Computed values

Task: estimate the r²SCAN+rVV10 result for Eu4AsSe3 (space group I4/mmm).
Answer: band centre from the Fermi level (filled shells, As 4p) -1.51 eV, electrons per atom (filled shells, Se 4p) 4.6 and band centre from the Fermi level (filled shells, Se 4p) -3.21 eV

Q: What does r²SCAN+rVV10 give for La6Ge2TeSe3 (space group C2/m)?
A: The band centre from the Fermi level (filled shells, Ge 4p) is -1.32 eV, the electrons per atom (filled shells, Te 5s) is 1.5, the band centre from the Fermi level (filled shells, Te 5s) is -12.01 eV, the electrons per atom (filled shells, Te 5p) is 4.3, the band centre from the Fermi level (filled shells, Te 5p) is -3.73 eV and the electrons per atom (filled shells, Se 4p) is 4.5.

Q: What does r²SCAN+rVV10 give for Ta2TeS3 (space group Imm2)?
A: The band centre from the Fermi level (filled shells, S 3p) is -3.52 eV.

Task: estimate the r²SCAN result for Y4SnAsS2 (space group Imma).
Answer: band centre from the Fermi level (filled shells, As 4s) -11.17 eV, electrons per atom (filled shells, As 4p) 4.0, band centre from the Fermi level (filled shells, As 4p) -3.08 eV, electrons per atom (filled shells, S 3p) 4.7 and band centre from the Fermi level (filled shells, S 3p) -5.04 eV

Task: estimate the r²SCAN+rVV10 result for manganese tin sulfide (MnSnS3) (space group Pnma).
Answer: band centre from the Fermi level (filled shells, S 3p) -3.52 eV

Q: What does r²SCAN give for Ta2Nb4C3As3 (space group C2/c)?
A: The band centre from the Fermi level (filled shells, As 4s) is -12.10 eV, the electrons per atom (filled shells, As 4p) is 3.6 and the band centre from the Fermi level (filled shells, As 4p) is -4.17 eV.

Q: What does r²SCAN+rVV10 give for zinc tin antimonide (ZnSnSb2) (space group P-4m2)?
A: The band centre from the Fermi level (filled shells, Sb 5s) is -9.52 eV, the electrons per atom (filled shells, Sb 5p) is 3.8 and the band centre from the Fermi level (filled shells, Sb 5p) is -2.77 eV.

Task: estimate the r²SCAN+rVV10 result for Bi3Te2Se (space group P-3m1).
Answer: band centre from the Fermi level (filled shells, Te 5p) -2.95 eV, electrons per atom (filled shells, Se 4p) 4.5 and band centre from the Fermi level (filled shells, Se 4p) -3.29 eV

Task: estimate the r²SCAN+rVV10 result for La6As3P2Se (space group C2/m).
Answer: band centre from the Fermi level (filled shells, As 4p) -2.19 eV, electrons per atom (filled shells, P 3p) 3.9, band centre from the Fermi level (filled shells, P 3p) -2.27 eV, electrons per atom (filled shells, Se 4p) 4.5 and band centre from the Fermi level (filled shells, Se 4p) -3.98 eV

Q: What does r²SCAN+rVV10 give for AlCr3VTe8 (space group R3m)?
A: The band centre from the Fermi level (filled shells, Te 5s) is -11.35 eV, the electrons per atom (filled shells, Te 5p) is 4.4 and the band centre from the Fermi level (filled shells, Te 5p) is -2.93 eV.

Task: estimate the r²SCAN result for lanthanum cobalt palladium arsenide (La2Co3PdAs4) (space group P-4m2).
Answer: band centre from the Fermi level (filled shells, Pd 4d) -3.45 eV, electrons per atom (filled shells, As 4s) 1.5, band centre from the Fermi level (filled shells, As 4s) -11.60 eV, electrons per atom (filled shells, As 4p) 3.6 and band centre from the Fermi level (filled shells, As 4p) -3.92 eV

Q: What does r²SCAN+rVV10 give for BaPb2Sb2 (space group R-3m)?
A: The band centre from the Fermi level (filled shells, Sb 5s) is -9.09 eV, the electrons per atom (filled shells, Sb 5p) is 3.9 and the band centre from the Fermi level (filled shells, Sb 5p) is -2.21 eV.

Q: What does r²SCAN give for LaAsS (space group I4/mmm)?
A: The band centre from the Fermi level (filled shells, As 4p) is -2.37 eV, the electrons per atom (filled shells, S 3p) is 4.7 and the band centre from the Fermi level (filled shells, S 3p) is -2.59 eV.

Task: estimate the r²SCAN+rVV10 result for barium strontium lanthanum sulfide (Ba2SrLaS4) (space group P2/m).
Answer: band centre from the Fermi level (filled shells, S 3p) -4.02 eV